First-principles data

Br1 Cd1 F1 (Pnma) / DD-r2SCANH with spin-orbit coupling / computed band gap E_g 4.94 eV
Ac1 O2 Pr1 Te1 (P4/nmm) / r2SCAN, for its lowest face (remark: 4f levels left out) / γ_s 0.69 J m-2 / surface ionization energy 3.55 eV
Be2 Cu1 In1 Te4 (I4̄) / PET-OMAD, harmonic (on a structure that the potential relaxed and DFT didn't) / minimum optical mode frequency at Γ from a machine-learning force field (MLFF, imaginary modes negative) 58 cm^-1 / ω_max(Γ) (MLIP, no LO-TO splitting) 476 cm^-1 / lowest phonon frequency at cell-doubling wavevectors from a machine-learning potential (negative if imaginary) 40 cm^-1 / largest imaginary phonon frequency from a machine-learning potential (given as negative, 0 if none) 0 cm^-1 / maximum phonon frequency (machine-learning potential) 483 cm^-1 / average vibrational frequency calculated with a machine-learned force field 193 cm^-1
AcB2C2 (P4/mbm) / PET-OMat, Reuss's bound at 300 K (on a structure that the potential relaxed and DFT didn't) / Reuss bulk modulus at room temperature from a machine-learning interatomic potential 139 GPa